DFT results

ordered Hf0.25Ti0.75Si (Pmc21, no. 26) / DFT (LDA) / unit cell volume 237.1 Å³ / number of atoms in the cell 16
Se3Sr4Te (I4/mmm, no. 139) / DFT-r2SCAN / unit cell volume 522.3 Å³ / number of formula units Z 2
Cd4Te3Se (P-43m) / bond-order (force field) / unit cell volume 258.5 Å³ / number of atoms in the cell 8 / volume per atom 32.32 Å³
scheelite-type hafnium germanate / r2SCAN+rVV10 / unit cell volume 245.8 Å³ / number of atoms in the cell 24
PbMo3(BO3)4 (C2) / r2SCAN+U / unit cell volume 449.2 Å³ / number of formula units Z 2
HfN2Zr (R-3m, no. 166) / DFT (LDA) / unit cell volume (hexagonal axes) 136.4 Å³ / number of formula units Z 3
ordered ReSi0.5Ge0.5 (P21, no. 4) / DFT-PBEsol / unit cell volume 112.4 Å³ / number of atoms in the cell 8
L12 TaCo3 (Pm-3m) / DFT-PBE / unit cell volume 47.97 Å³ / number of atoms in the cell 4